Crystal  Symmetry  Theory  Remark  E_f [eV per atom]
PbCoS2  P4/nmm  WC  doubtful: it includes the strain energy of another functional's geometry  -0.38